Q: What does r²SCAN + SOC give for holes in orthorhombic Cu$_3$NbSe$_2$S$_2$ (Cmm2, #35)?
A: The S at carrier concentration 1e+18 cm⁻³ and T = 300 K is 540 μV K⁻¹, the S at carrier concentration 1e+19 cm⁻³ and T = 300 K is 348 μV K⁻¹, the S at carrier concentration 1e+20 cm⁻³ and T = 300 K is 186 μV K⁻¹ and the S at carrier concentration 1e+21 cm⁻³ and T = 300 K is 71 μV K⁻¹.

Q: What does PBEsol give for Ti4Ag9C3 (P2/m)?
A: The theoretical energy band gap is 0.00 eV.

Q: What does r2SCAN give for cubic HfCoRhSn (F$\bar{4}$3m, #216)?
A: The Sn 5s electron count per atom (filled states) is 1.3, the tin 5s band centre (filled states only, Fermi level at zero) is -9.08 eV, the Sn 5p electron count per atom (filled states) is 3.0 and the tin 5p band centre (filled states only, Fermi level at zero) is -4.21 eV.

Task: estimate the r²SCAN+rVV10 result for orthorhombic Ba$_2$InAsTe$_5$ (Cmc2$_1$, #36).
Answer: electron density-of-states effective mass 1.3 m0, conduction band effective density of states N$_c$ at 300 K 3.9e+19 cm^-3, energy separation to the next conduction band 0.00 eV, hole eff. mass 0.59 m0, valence band DOS mass 1.8 m0 and effective density of states in the valence band at 300 K 6e+19 cm^-3

Task: estimate the r²SCAN+rVV10 result for monoclinic Ni$_2$PtS$_6$ (C2/m, #12) (for T = 300 K).
Answer: κ$_{ph}$ ∥ a 4.8 W/mK, lattice thermal conductivity κ$_l$ in the b direction 92 W/mK and lattice thermal conductivity along the c axis 38 W/mK

Task: estimate the r²SCAN+rVV10 result for tetragonal Cu$_3$SbTe$_4$ (I$\bar{4}$2m, #121).
Answer: volume 27.4 Å³ per atom

Q: What does r²SCAN+rVV10 give for tetragonal Rb$_2$AuO$_2$ (I4/mmm, #139)?
A: The convex hull distance ΔE$_{hull}$ is 37 meV atom⁻¹, the atomisation energy per atom is 3.28 eV/atom, the ρ is 5.76 g/cm^3 and the formation energy per atom including spin-orbit coupling is -1.058 eV/atom.

Q: What does HSE06 + SOC give for holes in tetragonal SrPdF$_4$ (I4/mcm, #140) (remark: The holes are so heavy that they may hop rather than move in bands, which the calculation assumes)?
A: The S at carrier concentration 1e+18 cm⁻³ and T = 900 K is 850 μV K⁻¹, the S at carrier concentration 1e+19 cm⁻³ and T = 900 K is 652 μV K⁻¹, the S at carrier concentration 1e+20 cm⁻³ and T = 900 K is 453 μV K⁻¹ and the S at carrier concentration 1e+21 cm⁻³ and T = 900 K is 252 μV K⁻¹.

Task: estimate the r2SCAN result for monoclinic FeRh$_8$Pt$_2$ (C2/m, #12).
Answer: abs(m$_{spin}$) on Fe (SOC) 3.38 μ_B and abs(m$_{spin}$) on Rh (SOC) 0.15 μ_B

Q: What does r2SCAN give for tetragonal TiFe$_5$Al$_4$ (P4/mmm, #123)?
A: The N(E$_F$) is 0.50 per eV per atom.

Q: What does r²SCAN+rVV10 give for monoclinic AgSbSe$_2$ (Cm, #8)?
A: The DOS(E$_F$) (with SOC) is 0.02 per eV per atom.

Task: estimate the r2SCAN result for Tl3TaO4 (Imm2).
Answer: static dielectric constant κ 14.6